the Bethe-Salpeter equation for an X-ray absorption spectrum (on r2SCAN's bands) predicts that BaGa(BO3)F2 (P6_3/m) has a cross-section at the first peak of the F K edge by the Bethe-Salpeter equation of 0.80 Mb.